{"compound": "Sm₃Tl₅", "space_group": "Cmcm", "method": "r2SCAN meta-GGA", "C11 [GPa]": 93.1, "C12 [GPa]": 49.0, "C13 [GPa]": 44.0, "C22 [GPa]": 93.7, "C23 [GPa]": 34.3, "C33 [GPa]": 96.9}